Simulation summary

compound  symmetry  system  functional  remark  result
ordered Hg0.5Zn0.5Se  No. 156  -  hybrid DFT (HSE06)  -  lowest optical phonon at the zone centre (negative if imaginary) 21.71 cm⁻¹
YAg5Te4  No. 71  -  r2SCAN+rVV10  -  energy above hull 90 meV/atom; cohesive energy 3.41 eV/atom; density 6.92 g/cm³; formation energy with spin-orbit coupling -0.384 eV/atom
Ni5ZnB2  No. 71  -  DFT (r2SCAN)  -  elastic constant (C11) 238 GPa; elastic constant (C12) 147 GPa; elastic constant (C13) 178 GPa; elastic constant (C22) 356 GPa; elastic constant (C23) 160 GPa; elastic constant (C33) 246 GPa
Zr2AuCu  No. 123  -  DFT-PBEsol  -  lowest optical phonon at the zone centre (negative if imaginary) 61.98 cm⁻¹
yttrium orthovanadate (100)/gallium germanium telluride (0001) stack  -  -  r2SCAN+rVV10 with HSE06 band edges  -  valence offset (film less substrate) -4.11 eV; conduction offset (film less substrate) -0.46 eV
ErSF  No. 129  -  SOGGA  not the ground state  magnetic moment 0.99 μB per atom
InUCl4  C2/c  -  r2SCAN+U  -  energy above hull 55 meV/atom; density 4.13 g/cm³
Sc2Ti2O7  C2/m  (010) surface, ending in Sc over 2 O  DFT (r2SCAN)  -  filled surface states above valence top 0.40 eV; tensile surface stress averaged over directions 0.1 N/m
BaCaGaGeN  No. 11  -  DFT (r2SCAN)  -  colour CIELAB (L*) 69; colour CIELAB (a*) -3; colour CIELAB (b*) -1; colour CIELAB (C*) 3
LiSi2N3  No. 36  Si_i  r2SCAN with HSE06 band edges  -  zero phonon line (electron capture at charge +2) 3.45 eV; relaxation energy (electron capture at charge +2) 1.76 eV; mean phonon energy (electron capture at charge +2) 53 meV; lower bound on the Huang Rhys factor (electron capture at charge +2) 33.4; classical barrier to nonradiative capture (electron capture at charge +2) 0.41 eV; emission peak if radiative (electron capture at charge +2) 1.69 eV
YV6Ge6  No. 191  -  DFT (r2SCAN)  -  phonon-limited resistivity at 300 K 35.0 μΩ cm
CrRu  No. 221  -  BEEF-vdW  -  volume 13.4 Å³ per atom
ordered In0.75Al0.25N  No. 8  V_N, Wyckoff position 2a at (0.43, 0, 0.1), chemical potentials set by the host's decomposition phases  r2SCAN with HSE06 band edges  further charges may be stable  formation energy with Fermi level in mid gap -0.02 eV
SrEr2O4  No. 62  -  DD-r2SCANH  4f levels left out  excess of the least direct gap over the band gap by DD-r2SCANH 0.00 eV
Pt4CuZn5  P4/mmm  -  DFT (r2SCAN)  -  formation energy -0.51 eV per atom
CaIrZnAl  C2/m  -  DFT (r2SCAN)  -  formation energy -0.59 eV per atom
Sb4As2Se3  C2/m  Se vacancy, site 4i at 0.19 0 0.81, in the growth that favours it most  r2SCAN+rVV10 with HSE06 band edges  further charges may be stable  formation energy with Fermi level at valence band top (charge +2) 0.96 eV; formation energy with Fermi level at valence band top (charge 0) 0.78 eV
NiAlGe  No. 216  at a pressure of 4 GPa  DFT (r2SCAN)  without LO-TO splitting  highest zone-center phonon 310 cm⁻¹
SrGaCmO4  I4mm  -  DFT (r2SCAN)  -  energy above hull 27 meV/atom; cohesive energy 5.72 eV/atom; density 8.62 g/cm³; net moment 0.00 μB per formula unit; formation energy with spin-orbit coupling -2.879 eV/atom
NbCo4Zn  No. 216  -  DFT (r2SCAN)  -  electrons per atom (filled shells, Nb 4d) 4.5; band centre from the Fermi level (filled shells, Nb 4d) -3.00 eV; electrons per atom (filled shells, Co 3d) 7.8; band centre from the Fermi level (filled shells, Co 3d) -2.83 eV; electrons per atom (filled shells, Zn 3d) 9.9; band centre from the Fermi level (filled shells, Zn 3d) -7.54 eV
CaTi(PO4)2  No. 12  p-type carriers  HSE06 + spin-orbit coupling  -  Seebeck coefficient at 900 K (doping 1e+18 per cm³) 808 μV/K; Seebeck coefficient at 900 K (doping 1e+19 per cm³) 610 μV/K; Seebeck coefficient at 900 K (doping 1e+20 per cm³) 411 μV/K; Seebeck coefficient at 900 K (doping 1e+21 per cm³) 212 μV/K
ordered Cd0.2Zn0.8Te  No. 156  -  r2SCAN+rVV10 shifted to the HSE06 gap  -  calculated onset above band gap 0.25 eV; onset of direct absorption at 10 per μm 3.29 eV; direct absorption at 589 nm 1.0 per μm; efficiency of an ideal solar cell 0.5 μm thick by direct absorption 19.8 %
Hf4Fe2In5  No. 10  -  DFT (r2SCAN)  -  mean spins with what they induce (Fe) 0.90 μB
AgCd2AlO4  No. 121  -  DFT (r2SCAN)  -  energy above hull 93 meV/atom; cohesive energy 4.12 eV/atom; density 6.14 g/cm³